Calculations on tetragonal Cu2PSe4 (space group I-42m, no. 121) with SevenNet-l3i5 (machine-learned potential) yield a compression modulus of 34 GPa.

Calculations on rhombohedral Zr4C3N (space group R-3m, no. 166) with DFT (r2SCAN) yield a 4d-projected local density of states at the Fermi level per eV per zirconium atom of 0.18, a 2p-projected local density of states at the Fermi level per eV per carbon atom of 0.090 and a 2p-projected local density of states at the Fermi level per eV per nitrogen atom of 0.070.

With r²SCAN + SOC, we obtain for ZrCo4Au (space group F-43m) an orbital magnetic moment of zirconium with spins along the a axis of -0.013 μB, an orbital magnetic moment of cobalt with spins along the a axis of 0.080 μB and an orbital magnetic moment of gold with spins along the a axis of -0.006 μB.

With HSE06 + SOC, we obtain for p-type carriers in CuPt-ordered GaAs0.5P0.5 (space group R3m, no. 160) a thermoelectric power (TEP) at 300 K with doping of 1e+18 per cubic centimetre of 383 uV/K, a thermoelectric power (TEP) at 300 K with doping of 1e+19 per cubic centimetre of 210 uV/K, a thermoelectric power (TEP) at 300 K with doping of 1e+20 per cubic centimetre of 100 uV/K and a thermoelectric power (TEP) at 300 K with doping of 1e+21 per cubic centimetre of 40 uV/K.

With r²SCAN+U, we obtain for rhombohedral Ca2PbNpO6 (space group R3, no. 146) an electric field gradient Vzz at Pb of 9.43 ×10²¹ V/m² and a Pb quadrupolar asymmetry parameter ηQ of 0.00.

With hybrid DFT (HSE06), we obtain for tetragonal Y5Te (space group P4/mmm, no. 123) (remark: doubtful: it includes the strain energy of another functional's geometry) a formation energy from the elements of -0.42 eV/atom.

Calculations on tetragonal YCu3Ga4 (space group P4/mmm, no. 123) with DFT (r2SCAN) yield a nearest-neighbour spacing d(Cu–Cu) of 2.35 Å, a NN Cu–Ga separation of 2.46 Å and a NN Y–Cu separation of 3.09 Å.

Calculations on trigonal KAgUCl6 (space group P-31c, no. 163) with r²SCAN+U yield an electric field gradient Vzz at Cl of -4.32 ×10²¹ V/m², a Cl quadrupolar asymmetry parameter ηQ of 0.34, a Cl quadrupolar coupling constant CQ (absolute value) of 8.53 MHz and a highest nuclear quadrupole resonance frequency of chlorine of 4.35 MHz.

Calculations on tetragonal LiPaIr (space group P4/nmm, no. 129) with DFT (r2SCAN) yield a formation energy from the elements of -0.71 eV/atom.

With hybrid DFT (HSE06), we obtain for a Li interstitial defect in amorphous La–O (40 at.% La and 60 at.% O) (remark: this method failed its lab check; a learned potential made the glass) a σ of ε(+1/0) − E_VBM over sites of 0.20 eV.

Calculations on a Si dopant on a Sb site in trigonal Mg4Sb2O9 (space group P-3c1, no. 165) with hybrid DFT (HSE06) yield an acceptor ionization energy (1−/0) of 1.56 eV and a transition level ε(1−/0) measured down from the CBM of 3.27 eV.

Calculations on tetragonal AuCoP (space group P4/nmm, no. 129) with r²SCAN+rVV10 yield a cell volume per atom of 13.8 Å³ per atom.

With LAK, we obtain for tetragonal BaMnNiP2 (space group I-4m2, no. 119) (shear strain of +4.5% between the [001] and [100] directions) a DOS within ~0.2 eV of EF of 0.373 states/eV per atom.

With DFT (r2SCAN), we obtain for ZnBe2F6 (space group C2/c) an electric field gradient Vzz at Zn of -1.81 ×10²¹ V/m², a Zn quadrupolar asymmetry parameter ηQ of 0.58, a Zn quadrupolar coupling constant CQ (absolute value) of 5.35 MHz, a highest nuclear quadrupole resonance frequency of zinc of 1.52 MHz, an electric field gradient Vzz at Be of 0.181 ×10²¹ V/m² and a Be quadrupolar asymmetry parameter ηQ of 0.74.

Calculations on monoclinic ZnBe2Se3 (space group Cc, no. 9) (T = 300 K) with DFT (r2SCAN) yield a frequency ω at which the normalized cumulative κL of 100 nm grains reaches 50% of 74 cm^-1 and a frequency ω at which the normalized cumulative κL of 100 nm grains reaches 90% of 173 cm^-1.

With r²SCAN+U+rVV10, we obtain for monoclinic Cu2FeBr6 (space group C2/c, no. 15) a magnetic moment at the Cu site of -0.23 μB and a magnetic moment at the Fe site of 3.86 μB.

With PBEsol+DMFT at 600 K with U = 4.5 eV and a fixed double counting, we obtain for cubic Ti2Co3CuGa2 (space group Pn-3m, no. 224) (u: 4.5, double counting: fixed, bands: pbesol, kelvin: 600) a percentage of magnetic-ion-derived states at the poorer edge of the DMFT gap Eg, reported as 0 if Eg is zero or set by a wide band of 0.00 %.

Calculations on tetragonal ZnCrAsO6 (space group P42nm, no. 102) with r²SCAN + SOC yield a chromium orbital moment m_orb for S ∥ c of -0.017 μB and an orbital magnetic moment of chromium with spins along the a axis of -0.018 μB.

With r²SCAN+rVV10, we obtain for tetragonal In4SnBr6 (space group P4/mnc, no. 128) an average QTAIM atomic volume of In of 29.0 Å³, an average QTAIM atomic volume of Sn of 21.5 Å³ and an average QTAIM atomic volume of Br of 34.8 Å³.

With DFT (r2SCAN), we obtain for orthorhombic Ni5Pt6As (space group Immm, no. 71) a cell volume per atom of 13.5 Å³ per atom.

With DFT (LDA), we obtain for hexagonal TiVAlN (space group P-6m2, no. 187) (lattice fixed to that of TiTaAlN) a DOS within ~0.2 eV of EF of 0.693 states/eV per atom.

Calculations on trigonal KHgAlF6 (space group P-31c, no. 163) with DFT (r2SCAN) yield a hull distance of 32 meV/atom, a cohesion energy of 4.07 eV/atom, a crystal density of 4.39 g cm⁻³ and a formation enthalpy with spin-orbit coupling of -2.935 eV/atom.

Calculations on trigonal La2Pd3PtGa2 (space group P3m1, no. 156) with DFT (r2SCAN) yield a calculated energy gap of 0.00 eV.

With hybrid DFT (HSE06), we obtain for orthorhombic Fr2NaMnAs2 (space group Ibam, no. 72) a calculated energy gap of 0.00 eV.